Simulation summary

| Formula | Space group | System | Method | Remark | Result | measured |
|---|---|---|---|---|---|---|
| MoSi2-type CuHf2 | - | - | PBEsol with spin–orbit coupling | - | ω_p 3.4 eV; root-mean-square Fermi velocity 0.42 ×10⁶ m/s; ħω_ln 11 meV; α²F(ω)/ω-weighted RMS phonon energy 13 meV; λ⟨(ħω)²⟩ 52 meV²; phonon energy at which the cumulative electron-phonon coupling λ(ω) reaches half its total 12 meV | - |
| ZrCo5 | F-43m | double counting: fixed, bands: pbesol, kelvin: 600 | PBEsol+DMFT at 600 K with a fixed double counting, paramagnetic | - | paramagnetic DMFT band gap 0.0 eV; largest persistent on-site moment along one axis in the paramagnetic DMFT solution 1.39 μ_B; max. local √⟨m_z²⟩ (DMFT) 1.78 μ_B | - |
| FeAlLa2O6 | R-3m | 2 + 2 superlattice | DFT-PBEsol | - | magnetic moment per atom 0.30 μB/atom | - |
| CaPdTe | P63mc | - | DFT-HSE06 | - | calculated energy gap 0.23 eV | - |
| R-Nb2O5 | - | electron transport | r2SCAN with spin–orbit coupling | - | Seebeck coefficient α for a doping density of 1e+18/cm³ at room temperature -469 uV/K; Seebeck coefficient α for a doping density of 1e+19/cm³ at room temperature -275 uV/K; Seebeck coefficient α for a doping density of 1e+20/cm³ at room temperature -109 uV/K; Seebeck coefficient α for a doping density of 1e+21/cm³ at room temperature -43 uV/K | - |
| alpha-ThSi2-type LaSi2 | I41/amd | - | vdW-DF2 | - | formation enthalpy -0.44 eV atom⁻¹ | formation enthalpy -183 kJ/mol, or -0.633 eV/atom (298 K) |
| titanite-type CaGe2O5 | C2/c | electron transport | HSE06 with spin–orbit coupling | - | Seebeck coefficient α for a doping density of 1e+18/cm³ at 600 K -450 uV/K; Seebeck coefficient α for a doping density of 1e+19/cm³ at 600 K -256 uV/K; Seebeck coefficient α for a doping density of 1e+20/cm³ at 600 K -95 uV/K | - |
| PtMgSr3O6 | R-3c | electron transport | HSE06 with spin–orbit coupling | The electrons are so heavy that they may hop rather than move in bands, which the calculation assumes | Seebeck coefficient α for a doping density of 1e+18/cm³ at 600 K -853 uV/K; Seebeck coefficient α for a doping density of 1e+19/cm³ at 600 K -654 uV/K; Seebeck coefficient α for a doping density of 1e+20/cm³ at 600 K -456 uV/K; Seebeck coefficient α for a doping density of 1e+21/cm³ at 600 K -260 uV/K | - |
| In3AsSe6 | P-1 | - | r2SCAN+rVV10 and r2SCAN | - | band center of the strongest IR absorption 191 cm-1; IR intensity of the most intense mode 294 km/mol; IR intensity summed over all modes 2542 km/mol; highest polar longitudinal optical phonon frequency 256 cm-1 | - |
| 1T-TiS2 | P-3m1 | - | revTPSS | - | formation enthalpy -1.35 eV atom⁻¹ | formation enthalpy -407.1 kJ/mol (A (low-temperature solid), 298 K) |
| GaInAuZr | Pmmm | - | DFT-r2SCAN | - | interband contribution to ε_2 at 3 eV 14; interband contribution to ε_2 at 5 eV 12 | - |
| InGa2AsSb2 | P3m1 | -4.5% biaxial strain in the (10-10) plane | DFT-PBEsol | without LO-TO splitting | highest phonon wavenumber at q = 0 (without LO–TO splitting) 231 cm-1 | - |
| tetragonal Pb2CsBr5 | I4/mcm | - | revPBE+D3 | - | stiffness matrix element C33 14.6 GPa; stiffness matrix element C44 9.4 GPa; stiffness matrix element C66 16.3 GPa | - |
| RhKCs2F6 | Fm-3m | - | DFT-r2SCAN | - | one-dimensional r.m.s. amplitude of vibration of cesium atoms at 0 K 0.047 angstrom; one-dimensional r.m.s. amplitude of vibration of potassium atoms at 0 K 0.054 angstrom; one-dimensional r.m.s. amplitude of vibration of rhodium atoms at 0 K 0.036 angstrom; one-dimensional r.m.s. amplitude of vibration of fluorine atoms at 0 K 0.072 angstrom | - |
| Fe5Co | Amm2 | on the lattice of CoNi5 | DFT-PBEsol | doubtful | electronic DOS in a window of about ±0.2 eV centered on the Fermi energy 1.204 states/eV per atom; spin polarisation in the vicinity of the Fermi level 6.24 %; maximum site-projected spin moment 1.285 μ_B | - |
| GdBiCu2O2S2 | P4mm | - | DFT-r2SCAN | - | formation enthalpy -1.49 eV atom⁻¹ | - |